Computed values

At the HSE06 hybrid DFT level, CuIBr3 [P-1, no. 2] shows a sizes of the largest moments within atomic spheres (Cu) of 0.54 μB and a sizes of the largest moments within atomic spheres (Br) of 0.15 μB. According to HSE06 hybrid DFT, ZnFeSi2O6 [C2/c, no. 15] has a sizes of the largest moments within atomic spheres (Fe) of 3.44 μB.